Calculated properties

| compound | space group | theory | result |
|---|---|---|---|
| CdRbAsF6 | P312, no. 149 | DFT (LDA) | volume of the conventional unit cell (Z = 1) 162.0 Å³ |
| MgCN2 | C2/m | DFT-PBEsol | volume of the conventional unit cell (8 atoms) 86.57 Å³ |
| AlSbSe3 | C2/m, no. 12 | rVV10 | volume of the conventional unit cell 573.9 Å³; number of atoms in the cell 20 |
| Ag4Pd3Li2 | C2/m, no. 12 | DFT (r2SCAN) | volume of the conventional unit cell 281.2 Å³; number of formula units Z 2; volume per atom 15.62 Å³ |